Computed values

[r2SCAN+rVV10] C12H24Br2CaN6O7 [C2]: energy above the hull (EAH) = 126 meV atom⁻¹, cohesive energy of the solid = 4.48 eV atom⁻¹, density ρ = 1.82 g/cm^3
[r2SCAN+rVV10 with HSE06 band edges] cadmium zinc telluride (CdZnTe2) [P3m1], tellurium-on-zinc antisite defect (remark: further charges may be stable): zero-phonon line for hole capture in charge state -2 = 1.08 eV, relaxation energy for hole capture in charge state -2 = 0.40 eV, mean phonon energy of the q → q + 1 hole-capture transition with q = -2 = 8 meV, lower limit of the Huang-Rhys parameter for hole capture at q = -2 = 47.3, classical nonradiative hole-trapping barrier (defect charge -2 before capture) = 0.29 eV, PL band maximum ħω_max for radiative capture of a VBM hole in charge state -2 = 0.68 eV
[r2SCAN meta-GGA] RuAl2 [I4/mmm], (001) surface, 8.4 Å film: γ_surf = 1.84 J/m²
[r2SCAN meta-GGA] magnesium silver phosphide (MgAgP) [P-43m]: total magnetic moment per atom = 0.00 μ_B/atom